DFT results

crystal	space group	theory	remark	result
orthorhombic Sr23Hf4SnO32	Cmmm	r²SCAN	-	volume of the conventional unit cell (Z = 2) 2078 Å³; volume per atom 17.32 Å³
cubic Sn3Ge	Fm-3m	PET-OMat-S (machine-learned potential)	-	volume of the conventional unit cell 412.6 Å³; number of formula units Z 4
orthorhombic Ag3Au5	Cmmm	r²SCAN	-	volume of the conventional unit cell (Z = 2) 278.2 Å³; volume per atom 17.39 Å³
HfPtSi	Pnma	PBEsol	-	volume of the conventional unit cell 189.4 Å³; number of atoms in the cell 12
metacinnabar (HgS)	-	AM05	-	volume of the conventional unit cell 207.8 Å³; number of atoms in the cell 8
monoclinic Y5Al3N8	C2/m	PET-OMat-S (machine-learned potential)	-	volume of the conventional unit cell (Z = 2) 414.6 Å³
cubic W	Im-3m	PBE	-	volume of the conventional unit cell (2 atoms) 32.26 Å³
rhombohedral HfPd4Sn3	R-3m	LAK	-	volume of the conventional unit cell (hexagonal axes, Z = 3) 475.7 Å³
orthorhombic perovskite NdGaO3	-	rev-vdW-DF2	-	volume of the conventional unit cell (Z = 4) 235.2 Å³
tetragonal ZrAu2Al2	P4/nmm	PBEsol	-	volume of the conventional unit cell (Z = 2) 178.8 Å³
tetragonal Mn2FeCoAl8	I4/mmm	HISS	doubtful	volume of the conventional unit cell 309.5 Å³; number of formula units Z 2; volume per atom 12.90 Å³
trigonal Ga2AlBN4	P3m1	PET-OMAD-S (machine-learned potential)	-	volume of the conventional unit cell 78.48 Å³; number of formula units Z 1
NaCu2Sn	R-3m	r2SCAN+rVV10	-	volume of the conventional unit cell (hexagonal axes, Z = 6) 524.6 Å³
Bi16ZnNi7O48	C2/m	r2SCAN+U	-	volume of the conventional unit cell 1819 Å³; number of atoms in the cell 144
orthorhombic Bi2Se2ICl	Pmn21	PBEsol	-	volume of the conventional unit cell (12 atoms) 372.9 Å³
monoclinic BaAlSiN3	P21	r²SCAN	-	volume of the conventional unit cell (12 atoms) 152.8 Å³; volume per atom 12.73 Å³